DFT results

r2SCAN run on Na5Li3S4 [Pm] (remark: doubtful: the cell and its end members may not have kept one structure) finished: energy of mixing ΔE_mix (reference states: Li2S and Na2S, both in space group Pnma) = 1.174 meV atom⁻¹